Computed values

Compound, Symmetry, Method, Result
trigonal CaGa2Se2Br2, No. 156, rev-vdW-DF2, cell volume V 194.4 Å³; number of atoms in the cell 7
monoclinic Hg2Pd3, No. 12, DFT (r2SCAN), cell volume V (Z = 2) 169.6 Å³
tetragonal Li2MgPbS4, No. 82, DFT-PBEsol, cell volume V 362.9 Å³; number of atoms in the cell 16
tetragonal barium copper sulfur fluoride, No. 129, optB88-vdW, cell volume V (8 atoms) 152.8 Å³
ZnPo, F-43m, DFT (r2SCAN), cell volume V 253.1 Å³; number of formula units Z 4
orthorhombic La2Mg3Sn4, No. 64, DFT (r2SCAN), cell volume V 958.0 Å³; number of atoms in the cell 36; volume per atom 26.61 Å³
Ge2SnN4, R3m, DFT-PBEsol, "cell volume V (hexagonal axes, Z = 6) 464.9 Å³"
tetragonal Hf2CN, No. 129, DFT-PBEsol, cell volume V 94.71 Å³; number of formula units Z 2
cubic perovskite cesium calcium chloride, No. 221, B3PW91, cell volume V (5 atoms) 162.9 Å³
monoclinic Sc2WC2, No. 15, MACE-MPA-0 (machine-learned potential), cell volume V (Z = 4) 274.8 Å³; volume per atom 13.74 Å³
rhombohedral V2In2N, No. 166, DFT-PBEsol, cell volume V (hexagonal axes) 226.4 Å³; number of formula units Z 3
ZnZr2N3, R3m, DFT (r2SCAN), cell volume V (hexagonal axes) 220.3 Å³; number of atoms in the cell 18
triclinic Tl4Ta2S11, No. 2, DFT-PBEsol, cell volume V (34 atoms) 852.4 Å³
orthorhombic ZrPt, No. 63, rVV10, cell volume V 158.9 Å³; number of atoms in the cell 8
Y2Zr2ZnCd3, I4mm, DFT (r2SCAN), cell volume V 365.7 Å³; number of formula units Z 2
orthorhombic CsCuSe, No. 63, PET-MAD-S 1.6+D3(BJ) (machine-learned potential), cell volume V 427.5 Å³; number of formula units Z 4
hexagonal LiPt2S3, No. 186, r²SCAN+rVV10, cell volume V (Z = 4) 438.5 Å³; volume per atom 18.27 Å³
trigonal RbNaRuF6, No. 149, vdW-DF2, cell volume V 169.8 Å³; number of atoms in the cell 9
orthorhombic BaCuAs2, No. 63, hybrid DFT (HSE06), cell volume V 365.8 Å³; number of formula units Z 4
monoclinic RbK2GdCr2O8, No. 5, r²SCAN+U, cell volume V (Z = 2) 464.0 Å³
Cs5RbO, Immm, r²SCAN+rVV10, cell volume V 2081 Å³; number of formula units Z 4; volume per atom 74.33 Å³
cubic GaHg, No. 198, DFT-PBE, cell volume V (8 atoms) 186.0 Å³
Al2InGaAsSb3, Amm2, DFT (LDA), cell volume V 448.7 Å³; number of atoms in the cell 16; volume per atom 28.05 Å³
Ba6BiB3S12, P21/c, MS2, cell volume V (Z = 4) 2269 Å³
orthorhombic LaYPtPd, No. 38, DFT (r2SCAN), cell volume V 190.1 Å³; number of formula units Z 2; volume per atom 23.76 Å³
triclinic LiCu4Mg5(SO4)5F5, No. 2, DFT (r2SCAN), cell volume V 924.0 Å³; number of formula units Z 2
tetragonal Ge2Si, No. 119, rVV10, cell volume V (Z = 4) 279.6 Å³
Ba3Bi4O9, R32, DFT (r2SCAN), "cell volume V (hexagonal axes, Z = 3) 954.0 Å³; volume per atom 19.87 Å³"
monoclinic Co3IrPt8, No. 12, HISS, cell volume V 348.9 Å³; number of atoms in the cell 24
orthorhombic LaNi4Pt, No. 65, DFT-PBEsol, cell volume V 176.3 Å³; number of atoms in the cell 12
CdSb-type zinc monoantimonide, -, vdW-DF2, cell volume V (16 atoms) 477.4 Å³
Fe7Pb, I4/mmm, DFT-PBEsol, cell volume V (16 atoms) 199.0 Å³